Simulation summary

[r²SCAN] LiTi₄Ga₅ (P4/m): density ρ = 5.97 g/cc, energy relative to the most stable decomposition products = 11 meV/atom, E_coh = 3.94 eV/atom, Fermi-level density of states = 0.62 per eV per atom
[r²SCAN] CoNiAl₂ (P4/mmm): density ρ = 6.14 g/cc, energy relative to the most stable decomposition products = -3 meV/atom, E_coh = 4.75 eV/atom, Fermi-level density of states = 0.33 per eV per atom
[GGA-PBEsol] Ti₂MoZn (Fm-3m): density ρ = 7.06 g/cc, Fermi-level density of states = 1.12 per eV per atom
[r²SCAN+rVV10] La2O2(SO4) (C2/c): density ρ = 5.51 g/cc, energy relative to the most stable decomposition products = -134 meV/atom, E_coh = 6.20 eV/atom; vs experiment: density 5.56 g/cm³ (directly measured, not X-ray density)